Simulation summary

rVV10 predicts that ScSiSe$_{3}$ [R$\bar{3}$] has a unit-cell volume (hexagonal axes, 30 atoms) of 745.2 Å³ and a volume per atom of 24.84 Å³.
DFT-r2SCAN predicts that SrNbWO$_{6}$ [Pmn2$_{1}$] has a unit-cell volume (72 atoms) of 950.4 Å³.
DFT-HSE06 predicts that Cd$_{3}$ZnS$_{4}$ [Pmm2] has a unit-cell volume of 191.9 Å³ and a number of formula units Z of 1.
r²SCAN+SOC predicts that HfZr$_{2}$NbN$_{4}$ [P3m1] has a unit-cell volume of 92.51 Å³ and a number of atoms in the cell of 8.
DFT-PBEsol predicts that K$_{3}$TeH [Pm$\bar{3}$m] has a unit-cell volume of 147.5 Å³ and a number of atoms in the cell of 5.
DFT-HSE06 predicts that MnPd2In [Fm-3m] has a unit-cell volume (Z = 4) of 264.4 Å³.
DFT (LDA) predicts that GaB2As3 [I-4m2] has a unit-cell volume (Z = 2) of 191.2 Å³ and a volume per atom of 15.93 Å³.
optB86b-vdW predicts that In$_{5}$O$_{5}$(OH)Cl$_{4}$ [P2$_{1}$/m] has a unit-cell volume (32 atoms) of 583.0 Å³.
r²SCAN+rVV10 predicts that ZrGeO$_{4}$ [I4$_{1}$/a] has a unit-cell volume of 249.8 Å³ and a number of atoms in the cell of 24.
SOGGA gives Nb$_{3}$Pt$_{2}$ [I4/mmm] a unit-cell volume of 164.8 Å³ and a number of formula units Z of 2.
PET-OMat-S+D3(BJ) (machine-learned potential) predicts that HfO$_{2}$ [Pmn2$_{1}$] has a unit-cell volume of 66.51 Å³, a number of atoms in the cell of 6 and a volume per atom of 11.09 Å³.
DFT-r2SCAN gives La$_{2}$MnZnC [P4/mmm] a unit-cell volume of 111.7 Å³ and a number of atoms in the cell of 5.
r²SCAN+rVV10 gives GeAsP [P21] a unit-cell volume of 134.8 Å³ and a number of atoms in the cell of 6.
DFT-HSE06 predicts that GeTe$_{2}$ [P4$_{1}$2$_{1}$2] has a unit-cell volume (Z = 4) of 422.1 Å³.
PBE+D3(BJ) gives thortveitite-type Mg$_{2}$As$_{2}$O$_{7}$ a unit-cell volume (Z = 2) of 268.7 Å³.
DFT-PBE gives Y3Sc4N7 [C2/m] a unit-cell volume of 361.7 Å³ and a number of formula units Z of 2.
r²SCAN+U gives CrVO$_{3}$F [Amm2] a unit-cell volume (Z = 2) of 123.7 Å³.
DFT-r2SCAN predicts that La$_{3}$MnGaS$_{7}$ [P6$_{3}$] has a unit-cell volume of 553.7 Å³ and a number of atoms in the cell of 24.
PET-MAD-S 1.6 (machine-learned potential) predicts that AlSb [F-43m] has a unit-cell volume of 236.4 Å³, a number of formula units Z of 4 and a volume per atom of 29.55 Å³.
DFT-r2SCAN gives FeAl [Pm$\bar{3}$m] a unit-cell volume (2 atoms) of 25.26 Å³.
GFN1-xTB (tight binding) predicts that Be3HgTe4 [P-43m] has a unit-cell volume (8 atoms) of 190.7 Å³ and a volume per atom of 23.84 Å³.
PET-OMat-S (machine-learned potential) gives FeGe$_{2}$ [C2/m] a unit-cell volume (Z = 4) of 173.8 Å³.
AM05+U gives Cu$_{2}$B$_{2}$S$_{3}$Se [Pc] a unit-cell volume of 231.7 Å³ and a number of formula units Z of 2.
rigid-ion Morse (force field) predicts that BaSrZr$_{2}$O$_{6}$ [I$\bar{4}$2m] has a unit-cell volume of 290.4 Å³ and a number of formula units Z of 2.
DFT-HSE06 gives VMoSi$_{2}$Ge$_{2}$ [Cm] a unit-cell volume of 164.3 Å³ and a number of atoms in the cell of 12.
DFT-PBE gives InSb a unit-cell volume of 292.3 Å³ and a number of formula units Z of 4.
MACE-MPA-0 (machine-learned potential) gives HfTiCu [P4/nmm] a unit-cell volume of 103.1 Å³ and a number of formula units Z of 2.
DFT-HSE06 predicts that Ca$_{2}$Ru$_{4}$B$_{2}$Sn$_{3}$Si [I4mm] has a unit-cell volume of 418.9 Å³ and a number of formula units Z of 2.
DFT-PBE gives ZrSiN$_{2}$O [Cc] a unit-cell volume (20 atoms) of 313.1 Å³.
DFT-r2SCAN predicts that UTi$_{2}$H$_{6}$ [R3] has a unit-cell volume (hexagonal axes) of 461.7 Å³ and a number of atoms in the cell of 54.
r²SCAN+U+rVV10 predicts that Mn(CO$_{3}$)$_{2}$ [R$\bar{3}$] has a unit-cell volume (hexagonal axes) of 269.5 Å³ and a number of formula units Z of 3.
DFT-PBEsol predicts that K2InAsI6 [R3] has a unit-cell volume (hexagonal axes, Z = 3) of 1234 Å³.